First-principles data

Crystal & Space group & Case & Theory & Result & measured \\
\hline
Cs3CaTc2O8 & P-3m1 & - & HSE & calculated spin-resolved band gap (one channel) 4.95 eV & - \\
C15H10Cl2O & P-1 & - & r2SCAN+rVV10 & ΔE_hull 218 meV atom⁻¹; cohesive energy of the solid 5.23 eV per atom; mass per unit volume 1.56 g/cm3 & - \\
NbMoSi(10-10) & P-62m & 17.9 Å thin film & PET-OMat-S (machine-learned potential) & γ_surf 2.5 J/m2 & - \\
B2 barium monotelluride & - & - & r2SCAN+rVV10 & ΔHf -2.0 eV per atom & BaTe (Fm-3m): formation enthalpy -64.4 kcal/mol, or -1.4 eV/atom (298 K) \\